At the r2SCAN+rVV10 level, monoclinic zinc tungstate shows a bulk modulus B of 169 GPa. In the lab, it shows a bulk modulus of 145 GPa (wolframite).
At the r²SCAN level, Fe3Co4Ge2 [#164] shows a bulk modulus B of 179 GPa.
According to r2SCAN+rVV10, Ba3CaTe4 [Cmmm] has a bulk modulus B of 34 GPa.
At the r²SCAN level, Ho5Pd2In4 [#55] shows a bulk modulus B of 75 GPa.
At the r²SCAN level, Mn2CoAl [#216] shows a bulk modulus B of 105 GPa.
According to r2SCAN+U+rVV10, FeWBr3Cl3 [Cc] has a bulk modulus B of 17 GPa.
At the r²SCAN level, SrPd2O4 [#88] shows a bulk modulus B of 108 GPa.
According to r²SCAN, CaMgPt [#62] has a bulk modulus B of 68 GPa.
According to rigid-ion Morse (force field), ordered Mg0.5Zn0.5O [#156] (superlattice with a 1 + 1 repeat) has a bulk modulus B of 134 GPa.
According to r2SCAN+rVV10, CuAlCr4Te8 [F-43m] has a bulk modulus B of 62 GPa.
At the r²SCAN level, Ba2ZrNbO6 [Fm-3m] shows a bulk modulus B of 174 GPa.
According to r²SCAN, YNiGa [#194] has a bulk modulus B of 94 GPa.
At the r²SCAN level, Li2BaCd2Ge2 [#166] shows a bulk modulus B of 41 GPa.
At the PBEsol level, CrRh2 [#63] shows a bulk modulus B of 296 GPa.
At the r²SCAN level, Sc2ZnGa2 [#12] shows a bulk modulus B of 89 GPa.
At the r2SCAN+rVV10 level, germanium monosulfide (GeS) [#186] shows a bulk modulus B of 26 GPa. In experiments on GeS (alpha-SnS type, Pnma), the bulk modulus is 40.7 GPa.